DFT results

Q: What does r²SCAN give for rhombohedral HfTi2Fe9 in R-3m?
A: The net magnetic moment is 1.5 μB/atom.